vertical PtSTe/WSe2 heterostructure of monolayers | HSE06 with r2SCAN's spin-orbit shift | calculated band gap of WSe2 1.72 eV | calculated band gap of PtSTe 1.23 eV
Bi2Se3 on SiH | HSE06 with r2SCAN's spin-orbit shift | calculated band gap of SiH 2.91 eV | calculated band gap of Bi2Se3 0.915 eV
vertical ScOBr/PtSe2 heterostructure of monolayers | HSE06 with r2SCAN's spin-orbit shift | calculated band gap of PtSe2 1.74 eV | calculated band gap of ScOBr 4.83 eV
vertical GaTe/GeH heterostructure of monolayers | HSE06 with r2SCAN's spin-orbit shift | calculated band gap of GeH 1.95 eV | calculated band gap of GaTe 2.11 eV